Calculated properties

formula; method; conduction band offset ΔE_c (positive if lower in β-Ga1.25Al0.75O3) [eV]; calculated E_g(β-Ga1.25Al0.75O3) [eV]; calculated E_g(β-Ga0.75Al1.25O3) [eV]
β-Ga1.25Al0.75O3/β-Ga0.75Al1.25O3 interface on a (−201) β-Ga1.25Al0.75O3 substrate; a dielectric-dependent hybrid+SOC; 0.477; 5.946; 6.578